Simulation summary

1. cubic W-Ni-Ir compound WNi4Ir (F-43m): DFT (r2SCAN) total magnetic moment 1.7 μB/formula unit